Computed values

* La2ZnSn2 [C2/m]: r²SCAN E above hull 55 meV/atom, cohesive energy per atom 3.95 eV atom⁻¹, electronic density of states at the Fermi level N(EF) 0.19 per eV per atom, unenhanced Sommerfeld coefficient γ 2.25 mJ/(mol K²), density ρ 6.75 g/cc, SOC-corrected formation energy -0.777 eV atom⁻¹
* Sr3PdIn3Sn2 [P-62m]: r²SCAN E above hull 33 meV/atom, cohesive energy per atom 3.24 eV atom⁻¹, electronic density of states at the Fermi level N(EF) 0.39 per eV per atom, unenhanced Sommerfeld coefficient γ 8.19 mJ/(mol K²), density ρ 6.25 g/cc, SOC-corrected formation energy -0.669 eV atom⁻¹